r2SCAN+rVV10 gives HgP2 in P-3m1 a pressure coefficient of the band gap dE_g/dP of -134 meV/GPa, a computed band gap volume deformation potential of 3.82 eV, a computed dE_g^dir/d ln V of 2.14 eV and a bulk modulus under hydrostatic loading of 28.6 GPa.
r²SCAN predicts that Ag₆Au₅Ga in C2/m has an average atomic basin volume of silver from Bader analysis of 16.3 Å3, an average atomic basin volume of gold from Bader analysis of 19.0 Å3 and an average atomic basin volume of gallium from Bader analysis of 14.1 Å3.
r²SCAN gives Pd₆Cu₅Ga in Cmmm a ΔE_f of -0.29 eV/atom.
r²SCAN predicts that amorphous Al51B49 oxide (remark: a learned potential made the glass) has a static relative permittivity ε_r of 6.058.
HSE predicts that Mg on Ru's site in LiMg2RuH7 in P63/mmc has a (2+/0) charge transition level above the VBM of 2.68 eV and a (2+/0) charge transition level below the CBM of 1.86 eV.
r²SCAN predicts that magnesium sulfite (MgSO₃) in Pnma has a Mg-site V_zz of -1.40 ×10²¹ V/m², a η of the EFG at Mg of 0.76, a Mg quadrupolar coupling constant C_Q (absolute value) of 6.75 MHz, a Mg NQR frequency ν_NQR (highest line) of 1.86 MHz, a S-site V_zz of -19.1 ×10²¹ V/m² and a η of the EFG at S of 0.14.
HSE gives Li3LaGdNb19O32 in P1 a computed E_g of 0.83 eV.
r²SCAN gives AgRhS₂ in P2₁/m a minimum site-exchange energy of two unlike atoms of 3.72 eV.
HSE gives an interstitial hydrogen atom in alpha-bismuth tetratitanate a (+/0) charge transition level above the VBM of 3.53 eV, a (+/0) charge transition level below the CBM of 0.07 eV, a (0/-) charge transition level above the VBM of 3.54 eV and a (0/-) charge transition level below the CBM of 0.06 eV.
r²SCAN gives Ca5YMg4 in Pmmm a stiffness matrix element C44 of 27.9 GPa, a stiffness matrix element C55 of 27.9 GPa and a stiffness matrix element C66 of 24.4 GPa.
r²SCAN gives a Ni₂Si contact on Si(100), with Li segregation an interface energy of 0.85 J m⁻².
r²SCAN predicts that CaMg₂P₂ in P-3m1 has a Ca-projected mean phonon frequency of 166 cm⁻¹, a Mg-projected mean phonon frequency of 254 cm⁻¹ and a P-projected mean phonon frequency of 250 cm⁻¹.
r2SCAN+rVV10 gives 1T-hafnium diselenide in P-3m1 a DOS effective mass m_d* of the conduction band of 1.8 m₀, a N_c at 300 K of 5.9e+19 per cm³, an E_CB2 − E_CB1 of 2.56 eV, a valence-band hole effective mass of 0.51 m₀, a valence-band density-of-states effective mass of 1.9 m₀ and an effective density of states at the valence band edge at 300 K of 6.8e+19 per cm³.
HSEsol+SOC gives Mg₂In₃GaO₈ in R-3m (-3.6% biaxial strain in the (11-20) plane) a computed E_g of 3.68 eV.
r²SCAN predicts that Mg₃NiAl₃Ge₂ in P-62m has an ε″ (interband, 0.5 eV) of 14, an ε″ (interband, 0.75 eV) of 22, an ε″ (interband, 1 eV) of 13, an ε″ (interband, 1.25 eV) of 13, an ε″ (interband, 1.5 eV) of 31 and an ε″ (interband, 2 eV) of 37.
r2SCAN + SOC gives ZnSnSi₂O₆ in C2/c a r²SCAN energy gap with spin-orbit interaction of 3.59 eV.